## Ir3V (P6_3/mmc)
HSE results
volume of the conventional unit cell (8 atoms): 108.5 Å³

## Al4PtRu2 (R-3m)
vdW-DF3-opt1 results
volume of the conventional unit cell (hexagonal axes, Z = 3): 313.9 Å³

## Ti3Fe2Ga3 (P-62m)
r²SCAN results
volume of the conventional unit cell: 117.3 Å³
number of formula units Z: 1

## AgInTe2 (I-42d)
r2SCAN+rVV10 results
volume of the conventional unit cell: 535.0 Å³
number of formula units Z: 4